DFT results

Formula & Space group & System & Functional & Result \\
\hline
Na8UO6 & R-3 & at 600 K & r²SCAN+rVV10 & frequency ω at which the normalized cumulative κ_L reaches 50% 47 cm^-1; frequency ω at which the normalized cumulative κ_L reaches 90% 86 cm^-1 \\
(110) Cu2HgGeSe2Te2 surface & Fmm2, No. 42 & d_slab = 11.9 Å & HSE12 & calculated E_g (direct) 0.801 eV \\
BiFeOTe2 & P1 & (010) surface, ending in Te over Te and 2 Fe and, on the other side, ending in O over 2 Bi & r2SCAN & γ_avg 0.40 J m⁻²; mean surface stress (f_xx + f_yy)/2 (tension positive) 0.4 N/m \\
Sr2Pd2In & Immm & - & r2SCAN & bulk resistivity times mean free path along the axis where the product is largest 37.7 ×10⁻¹⁶ Ω m²; spin polarization of the current -15 % \\